Simulation summary

half-Heusler BiMgNi
functional: r²SCAN+rVV10
mass per unit volume: 8.24 g/cm3
energy relative to competing phases: -25 meV per atom
atomization energy per atom: 3.30 eV atom⁻¹
DOS(EF): 0.47 per eV per atom